Computed values

At the r2SCAN+U level, MnTlF₆ in P1̄ shows an electric field gradient (EFG) Vzz at thallium nuclei of -25.1 ×10²¹ V/m², an asymmetry parameter η of the Tl EFG tensor of 0.10, an electric field gradient (EFG) Vzz at manganese nuclei of -6.34 ×10²¹ V/m², an asymmetry parameter η of the Mn EFG tensor of 0.09, a size of the Mn NMR quadrupolar coupling CQ of 50.6 MHz and a highest NQR transition frequency for Mn of 15.2 MHz.
At the r2SCAN with HSE06 band edges level, the point defect P_Si in wurtzite-stannite MgCu₂SiS₄ shows an emission bandwidth at room temperature for hole capture by a center of charge 0 of 0.39 eV.
At the HSE06 level, Ca₂SiTeO₇ in Imma shows an enthalpy of formation of -2.35 eV/atom.
At the r2SCAN level, CuNiZrHf in Amm2 shows a spectral width of the hyperbolic regime of 0.00 eV and an average imaginary part of the interband relative permittivity (800–2500 nm) of 44.